First-principles data

[r2SCAN meta-GGA] Ti2Ga [Cmcm]: energy above the hull (EAH) = 58 meV per atom, E_coh = 4.47 eV per atom, electronic DOS g(E_F) = 0.60 per eV per atom, Sommerfeld constant without mass enhancement = 4.23 mJ/(mol K²), density = 5.62 g cm⁻³
[r2SCAN meta-GGA] Ta₄CrRu₃ [P4/mmm]: energy above the hull (EAH) = 47 meV per atom, E_coh = 7.09 eV per atom, electronic DOS g(E_F) = 0.73 per eV per atom, Sommerfeld constant without mass enhancement = 13.68 mJ/(mol K²), density = 14.51 g cm⁻³, DFT+SOC formation energy = -0.323 eV per atom